Ba2TiTaO6 in P4/mmm
functional: PBEsol
volume of the conventional unit cell (Z = 1): 130.9 Å³
volume per atom: 13.09 Å³

epsilon-InSe
functional: PBE+D3(BJ)
volume of the conventional unit cell: 234.6 Å³
number of atoms in the cell: 8